DFT results

CePtN in P4/nmm, no. 129 by r2SCAN meta-GGA => M_tot 0.00 μB per formula unit
Rh₄Hg₂Zn₃H in I4/mmm, no. 139 by DFT (PBEsol) => M_tot 0.00 μB per formula unit
FeNiB in Fmmm, no. 69 by DFT-LDA => M_tot 1.89 μB per formula unit
Co5Ni3Pt2 in Amm2 by r²SCAN+rVV10 (remark: another spin order may be lower) => M_tot 12.72 μB per formula unit
CoF₄ in P1̄, no. 2 by r²SCAN+U => M_tot 0.00 μB per formula unit
Mg₈CoPd₄₀Sb₇ in I4/mmm, no. 139 by r2SCAN meta-GGA (remark: the magnetic order is undecided) => M_tot 2.91 μB per formula unit
La₂Ni₂Zn in Immm, no. 71 by BEEF-vdW => M_tot 0.00 μB per formula unit
Bi₂SbTe₃ in P3̄m1, no. 164 by r2SCAN meta-GGA => M_tot 0.00 μB per formula unit
FeCo in C2/m, no. 12 by r2SCAN meta-GGA => M_tot 4.7 μB per formula unit
InSeBr in R3m, no. 160 by HSE06 hybrid DFT => M_tot 0.00 μB per formula unit
MnSnSe₄ in C2/m, no. 12 by optB86b-vdW => M_tot 2.86 μB per formula unit
Hf₂AgN in P6₃/mmc, no. 194 by HSE06 hybrid DFT => M_tot 0.00 μB per formula unit